With r²SCAN+rVV10, we obtain for glassy ZnO-SnO<sub>2</sub> (30 mol% SnO<sub>2</sub>, balance ZnO) (remark: a learned potential made the glass; this method failed its lab check; its conductivities tend to be low) a thermal conductivity at 100 K from Allen-Feldman theory of 0.466 W/m-K, a thermal conductivity at 150 K from Allen-Feldman theory of 0.605 W/m-K, a thermal conductivity at 200 K from Allen-Feldman theory of 0.699 W/m-K, a thermal conductivity at 250 K from Allen-Feldman theory of 0.763 W/m-K, a thermal conductivity at 400 K from Allen-Feldman theory of 0.860 W/m-K and a thermal conductivity at 500 K from Allen-Feldman theory of 0.889 W/m-K.
With r²SCAN shifted to the HSE06 gap, we obtain for Nd<sub>3</sub>TaO<sub>7</sub> [Cmcm, #63] a refractive index in the long-wavelength limit of 2.03, an electronic part of the relative permittivity (ε<sub>el</sub>) of 4.11, a n(589 nm) of 2.07, a long-wavelength Δn of 0.039, a refractive-index anisotropy at 589 nm of 0.044 and a V<sub>d</sub> of 38.
With r²SCAN, we obtain for the SrMg<sub>2</sub>Au (041) surface [Cmcm, #63] a specific surface energy of 0.70 J m⁻².
With r²SCAN, we obtain for Y<sub>3</sub>Al<sub>3</sub>Sn<sub>2</sub> [Cmcm, #63] a real relative permittivity (n² − k²) at 633 nm of 2.7 and an imaginary part of the dielectric function at 633 nm of 20.